First-principles data

Calculations on Rh2CoPtAl4 [R-3m] with r²SCAN (remark: doubtful) yield a conventional cell volume (hexagonal axes) of 316.4 Å³ and a number of formula units Z of 3.

Calculations on VPt7Ge2 [I4/mmm] with PBEsol yield a cell volume V (Z = 2) of 313.7 Å³ and a volume per atom of 15.69 Å³.